Computed values

Calculations on intermetallic MnFe8Ni3 (Pmmm) (under 10 GPa) with PBEsol yield a DOS near EF (about ±0.4 eV) of 1.181 states/eV per atom, a spin polarisation near the Fermi level of -25.77 % and a largest atomic spin magnetic moment of 2.719 μB.
Calculations on O(i) (q = 0) in InAl5N4P2 (Cm) (supercell of 36 atoms) with TASK yield a DOS near EF (about ±0.4 eV) of 0.073 states/eV per atom.
With LDA, we obtain for Co(Au) in A15 Ti3Au (doped with 12.5% cobalt) a DOS near EF (about ±0.4 eV) of 1.191 states/eV per atom.
With SCAN, we obtain for tetragonal FeSi2 a DOS near EF (about ±0.4 eV) of 0.361 states/eV per atom.
With PBEsol, we obtain for NaLi2Fe3O6 (sodium lithium iron oxide) (C2/m) a DOS near EF (about ±0.4 eV) of 0.550 states/eV per atom, a spin polarisation near the Fermi level of -64.52 % and a largest atomic spin magnetic moment of 2.615 μB.
With r2SCAN, we obtain for Al2SbAs (P4/mmm) a DOS near EF (about ±0.4 eV) of 0.418 states/eV per atom and a highest zone-center phonon frequency of the computed cell of 268.7 cm^-1.
With PBEsol, we obtain for σ-Ta2Al (P42/mnm) ((110)-plane biaxial strain: +3.6%) a DOS near EF (about ±0.4 eV) of 0.656 states/eV per atom, a ΔE vs. the undeformed cell of 43.27 meV/atom and an average in-plane normal stress (+ tensile, − compressive) of 10.76 GPa.
With HSE06, we obtain for In (Im-3m) a DOS near EF (about ±0.4 eV) of 0.422 states/eV per atom.